First-principles data

At the rev-vdW-DF2 level, BaPbI in R-3m, rhombohedral shows a unit cell volume (hexagonal axes) of 817.8 Å³ and a number of atoms in the cell of 18.
At the MACE-MPA-0 (machine-learned potential) level, In2Ga3N3Sb2 in R3m, rhombohedral shows a unit cell volume (hexagonal axes, 30 atoms) of 564.2 Å³ and a volume per atom of 18.81 Å³.
At the r2SCAN+rVV10 level, C26H10N4S4 in P-1 shows a conventional cell volume (Z = 1) of 506.8 Å³.
According to PBEsol, gamma-SnF2 in P41212 has a cell volume V (Z = 4) of 208.6 Å³.
At the r2SCAN level, Rb3PtIn in P-6m2, hexagonal shows a cell volume (Z = 1) of 265.2 Å³.
According to r2SCAN, SrLa2Pd4Ge4 in Immm, orthorhombic has a cell volume V of 474.5 Å³ and a number of atoms in the cell of 22.
At the r2SCAN level, ZnGaPS in R3m, rhombohedral shows a unit cell volume (hexagonal axes, Z = 3) of 239.8 Å³ and a volume per atom of 19.98 Å³.
According to PBEsol, Lu6WO12 in R-3, rhombohedral has a volume of the unit cell (hexagonal axes, Z = 3) of 719.3 Å³.
At the PET-OMat-S (machine-learned potential) level, Cd2SeTe in P4/nmm shows a unit cell volume (8 atoms) of 211.5 Å³.
At the r2SCAN level, calcium imide (CaNH) in P4/nmm, tetragonal shows a cell volume V (6 atoms) of 77.04 Å³.
At the HSE06 level, YCuO3 in R-3c, rhombohedral shows a cell volume V (hexagonal axes) of 317.8 Å³ and a number of atoms in the cell of 30.
According to PBE, CuBiO2 in P4mm, tetragonal has a cell volume V of 60.55 Å³ and a number of formula units Z of 1.